{"formula": "amorphous Ge–As–Sb–Te (24 at.% Ge, 10 at.% As, 8 at.% Sb and 58 at.% Te)", "xc": "r²SCAN+rVV10", "remark": "a learned potential made the glass; its conductivities tend to be high", "Cahill-Pohl minimum thermal conductivity at 300 K [W/(m K)]": 0.26, "Cahill-Pohl minimum thermal conductivity at high temperature [W/(m K)]": 0.27, "longitudinal speed of sound [km/s]": 2.34, "transverse speed of sound [km/s]": 1.28}
{"formula": "amorphous Al41Si26Mg19Sr14 oxide", "xc": "r²SCAN+rVV10", "remark": "a learned potential made the glass", "Cahill-Pohl minimum thermal conductivity at 300 K [W/(m K)]": 1.1, "Cahill-Pohl minimum thermal conductivity at high temperature [W/(m K)]": 1.3, "longitudinal speed of sound [km/s]": 6.12, "transverse speed of sound [km/s]": 3.37}
{"formula": "amorphous Si-La-Al-O-N (cation ratio Si:La:Al = 69:21:10, N/(N+O) = 0.5)", "xc": "r²SCAN+rVV10", "remark": "a learned potential made the glass", "Cahill-Pohl minimum thermal conductivity at 300 K [W/(m K)]": 1.2, "Cahill-Pohl minimum thermal conductivity at high temperature [W/(m K)]": 1.4, "longitudinal speed of sound [km/s]": 6.75, "transverse speed of sound [km/s]": 3.71}
{"formula": "amorphous Si0.69Al0.31Ox", "xc": "r²SCAN+rVV10", "remark": "a learned potential made the glass; the cells have voids", "Cahill-Pohl minimum thermal conductivity at 300 K [W/(m K)]": 1.1, "Cahill-Pohl minimum thermal conductivity at high temperature [W/(m K)]": 1.2, "longitudinal speed of sound [km/s]": 5.97, "transverse speed of sound [km/s]": 3.56}
{"formula": "amorphous Si-Al-O-N (cation ratio Si:Al = 82:18, N/(N+O) = 0.68)", "xc": "r²SCAN+rVV10", "remark": "a learned potential made the glass", "Cahill-Pohl minimum thermal conductivity at 300 K [W/(m K)]": 1.5, "Cahill-Pohl minimum thermal conductivity at high temperature [W/(m K)]": 2.2, "longitudinal speed of sound [km/s]": 9.14, "transverse speed of sound [km/s]": 5.22}
{"formula": "amorphous Ge–Se–S (6 at.% Ge, 37 at.% Se and 57 at.% S)", "xc": "r²SCAN+rVV10", "remark": "a learned potential made the glass; its conductivities tend to be high", "Cahill-Pohl minimum thermal conductivity at 300 K [W/(m K)]": 0.26, "Cahill-Pohl minimum thermal conductivity at high temperature [W/(m K)]": 0.26, "longitudinal speed of sound [km/s]": 2.17, "transverse speed of sound [km/s]": 1.13}
{"formula": "amorphous Ge–Si–As–Se (9 at.% Ge, 29 at.% Si, 27 at.% As and 35 at.% Se)", "xc": "r²SCAN+rVV10", "remark": "a learned potential made the glass; its conductivities tend to be high", "Cahill-Pohl minimum thermal conductivity at 300 K [W/(m K)]": 0.38, "Cahill-Pohl minimum thermal conductivity at high temperature [W/(m K)]": 0.39, "longitudinal speed of sound [km/s]": 3.01, "transverse speed of sound [km/s]": 1.69}
{"formula": "amorphous Ge–Sb–Se (22 at.% Ge, 42 at.% Sb and 36 at.% Se)", "xc": "r²SCAN+rVV10", "remark": "a learned potential made the glass; its conductivities tend to be high", "Cahill-Pohl minimum thermal conductivity at 300 K [W/(m K)]": 0.32, "Cahill-Pohl minimum thermal conductivity at high temperature [W/(m K)]": 0.33, "longitudinal speed of sound [km/s]": 2.65, "transverse speed of sound [km/s]": 1.47}
{"formula": "amorphous Si-Zr-O-N (cation ratio Si:Zr = 83:17, N/(N+O) = 0.16)", "xc": "r²SCAN+rVV10", "remark": "a learned potential made the glass", "Cahill-Pohl minimum thermal conductivity at 300 K [W/(m K)]": 1.1, "Cahill-Pohl minimum thermal conductivity at high temperature [W/(m K)]": 1.3, "longitudinal speed of sound [km/s]": 6.10, "transverse speed of sound [km/s]": 3.54}
{"formula": "amorphous Ge48As13Te39", "xc": "r²SCAN+rVV10", "remark": "a learned potential made the glass; its conductivities tend to be high", "Cahill-Pohl minimum thermal conductivity at 300 K [W/(m K)]": 0.34, "Cahill-Pohl minimum thermal conductivity at high temperature [W/(m K)]": 0.35, "longitudinal speed of sound [km/s]": 2.80, "transverse speed of sound [km/s]": 1.54}
{"formula": "amorphous silicon-boron-carbon (19 at.% Si, 38 at.% B and 43 at.% C, 2.527 g/cm3)", "xc": "r²SCAN+rVV10", "remark": "a learned potential made the glass", "Cahill-Pohl minimum thermal conductivity at 300 K [W/(m K)]": 1.7, "Cahill-Pohl minimum thermal conductivity at high temperature [W/(m K)]": 3.1, "longitudinal speed of sound [km/s]": 11.4, "transverse speed of sound [km/s]": 6.85}
{"formula": "amorphous Sb–Te–S (24 at.% Sb, 26 at.% Te and 50 at.% S)", "xc": "r²SCAN+rVV10", "remark": "a learned potential made the glass; its conductivities tend to be high", "Cahill-Pohl minimum thermal conductivity at 300 K [W/(m K)]": 0.30, "Cahill-Pohl minimum thermal conductivity at high temperature [W/(m K)]": 0.30, "longitudinal speed of sound [km/s]": 2.49, "transverse speed of sound [km/s]": 1.35}